Computed values

Ge5Si2C [P3m1, No. 156] by HISS → volume 18.9 Å³ per atom
Sn4Cu4Tm3 [Immm, No. 71] by r2SCAN meta-GGA → Tm 5d orbital occupancy per atom 2.2, normalized first moment of the occupied Tm 5d projected density of states about EF -2.54 eV, Cu 3d orbital occupancy per atom 9.7, normalized first moment of the occupied Cu 3d projected density of states about EF -3.29 eV, Sn 5s orbital occupancy per atom 1.3, normalized first moment of the occupied Sn 5s projected density of states about EF -8.05 eV
Al4InZn3Ca2 [P-4m2, No. 115] by r2SCAN meta-GGA → shear elastic modulus 41.7 GPa, elastic modulus 102 GPa, negative ratio of transverse to axial strain 0.23, ρ_calc 4.10 g/cm^3, inverse volume compressibility 63.0 GPa, universal anisotropy 0.07
C13H15N2O5PS [P-1, No. 2] by HSE06 hybrid DFT → theoretical minimum vertical gap between the valence and conduction bands 4.09 eV, theoretical band gap with SOC 3.95 eV
scheelite-type strontium molybdate, H at the O position, 12.5% H by MS1 (remark: doubtful: differences from other cells or methods may come from unequal k-meshes, smearings or other settings) → maximum spin magnetic moment on a single atom 0.730 Bohr magnetons
Sn2Mn3CuS8 [R3m, No. 160] by r2SCAN meta-GGA → absolute value of the nuclear quadrupole coupling constant of manganese 11.8 MHz, Mn NQR frequency ν_NQR (highest line) 3.24 MHz
NbTaMg2Ca2N6 [P1, No. 1], 2 + 2 superlattice by PET-MAD-S 1.6 (machine-learned potential) → formation energy from the elements -1.32 eV atom⁻¹
TiFeMgO4 [P41, No. 76] by r2SCAN+U → μ_0M_s 0.61 T
NpBa2TlO6 [C2/m, No. 12] by r2SCAN shifted to the HSE06 gap → n∞ 2.17, high-frequency dielectric constant ε∞ 4.71, refractive index at 589 nm 2.29, Δn(λ → ∞) 0.038, birefringence (λ = 589 nm) 0.049, absorption threshold for vertical transitions at α = 1 μm⁻¹ 2.51 eV
Al4Co2FeMn [Imm2, No. 44] by r2SCAN meta-GGA → shear elastic modulus 88 GPa, elastic modulus 218 GPa
TiCo2Al2 [R3m], -3% uniaxial strain along [0001] by EAM (force field) (remark: doubtful: it relaxed to a cell whose proportions differ from the given one's by over 8%) → volume 14.4 Å³ per atom
RhY4TeSe2 [P2/m, No. 10] by r2SCAN+rVV10 → electronic DOS at the Fermi energy 0.65 per eV per atom